{"formula": "rhombohedral Rb4Pu3SbTe8", "sg": "R-3m, rhombohedral", "xc": "r2SCAN+rVV10", "net moment per formula unit [μB]": 15.00}
{"formula": "tetragonal ZrIn", "sg": "P4/mmm, tetragonal", "xc": "r2SCAN meta-GGA", "net moment per formula unit [μB]": 0.00}
{"formula": "NaBa2", "sg": "I4/mmm", "xc": "DFT (PBE)", "net moment per formula unit [μB]": 0.00}
{"formula": "rhombohedral MgCuAu4Zn4", "sg": "R-3m, rhombohedral", "xc": "r2SCAN meta-GGA", "net moment per formula unit [μB]": 0.00}